Simulation summary

Mn₅O₈ [No. 12] | harmonic phonons (r2SCAN+U+rVV10, with PBEsol+U's Born charges) | high-to-low edge ratio of the lowest vibrational band gap in r2SCAN with a Hubbard U correction (1 if no gap exists) 1 | vibrational zero-point energy at the r2SCAN+U level 75.0 meV atom⁻¹ | vibrational entropy at 298 K (r2SCAN+U) 202 J/(mol K) | phonon heat capacity at 298 K in the harmonic approximation (r2SCAN+U) 234 J/(mol K)
CuNbO₃ [No. 161] | r2SCAN+U, harmonic | high-to-low edge ratio of the lowest vibrational band gap in r2SCAN with a Hubbard U correction (1 if no gap exists) 1.07 | vibrational zero-point energy at the r2SCAN+U level 57.7 meV atom⁻¹ | vibrational entropy at 298 K (r2SCAN+U) 119.5 J/(mol K)
CuNi3O4 [I4/mcm] | harmonic phonons (r2SCAN+U, with PBEsol+U's Born charges) | high-to-low edge ratio of the lowest vibrational band gap in r2SCAN with a Hubbard U correction (1 if no gap exists) 1 | vibrational zero-point energy at the r2SCAN+U level 58.8 meV atom⁻¹ | vibrational entropy at 298 K (r2SCAN+U) 155.2 J/(mol K) | phonon heat capacity at 298 K in the harmonic approximation (r2SCAN+U) 162.4 J/(mol K) | harmonic CV per unit volume at 298 K from r2SCAN with a Hubbard U correction 3.64 MJ/(m³·K)